Simulation summary

r²SCAN predicts that orthorhombic GeSi2 [Imm2] has a unit cell volume of 250.6 Å³ and a number of formula units Z of 4.

r²SCAN gives monoclinic Cd4TeSSe2 [Cm] a unit cell volume of 472.2 Å³ and a number of atoms in the cell of 16.

r²SCAN predicts that Au [Fm-3m] has a unit cell volume of 70.29 Å³ and a number of atoms in the cell of 4.

PET-MAD-S 1.6 (machine-learned potential) predicts that Ba2ZnIn [Fm-3m] has a unit cell volume (Z = 4) of 587.5 Å³ and a volume per atom of 36.72 Å³.

r²SCAN predicts that CaTaN2 [R-3m] has a unit cell volume (hexagonal axes, Z = 3) of 144.5 Å³.

r2SCAN+rVV10 gives tetragonal Hf4CB [I41md] a unit cell volume of 408.5 Å³, a number of formula units Z of 4 and a volume per atom of 17.02 Å³.

r2SCAN+rVV10 gives rhombohedral Sb2TeSe2 [R-3m] a unit cell volume (hexagonal axes, 15 atoms) of 434.2 Å³.

PBEsol predicts that trigonal TlMgRhI6 [P312] has a unit cell volume of 329.8 Å³ and a number of formula units Z of 1.

PBEsol predicts that Zr4B2C2O [P-3m1] has a unit cell volume of 105.2 Å³, a number of atoms in the cell of 9 and a volume per atom of 11.69 Å³.

r2SCAN+rVV10 predicts that tetragonal TiSnF8 [P4/mmm] has a unit cell volume of 122.6 Å³ and a number of formula units Z of 1.

PET-OMAD-S (machine-learned potential) gives cubic YCu2Pb [Fm-3m] a unit cell volume of 294.9 Å³, a number of atoms in the cell of 16 and a volume per atom of 18.43 Å³.

revPBE+D3(BJ) gives trigonal ZnSe2 [P-3m1] a unit cell volume of 57.34 Å³ and a number of atoms in the cell of 3.

PBE predicts that monoclinic BaSrTiPbO6 [Cm] has a unit cell volume of 285.2 Å³ and a number of formula units Z of 2.

PBE+U gives trigonal SrCr2Ge2O8 [P-3] a unit cell volume of 210.2 Å³, a number of formula units Z of 1 and a volume per atom of 16.17 Å³.

vdW-DF3-opt2 predicts that Ba2Zn4Al2SiGe [Amm2] has a unit cell volume of 429.1 Å³ and a number of atoms in the cell of 20.

optB88-vdW predicts that trigonal CaLa2Zr [P-3m1] has a unit cell volume (Z = 1) of 137.0 Å³ and a volume per atom of 34.26 Å³.